Crystal; Space group; Functional; Total magnetic moment per atom [μ_B/atom]
Ti2PtZn; I4/mmm, no. 139; DFT (r2SCAN); 0.00
CsTa8Si2Te8; P4/m, no. 83; r2SCAN+rVV10; 0.00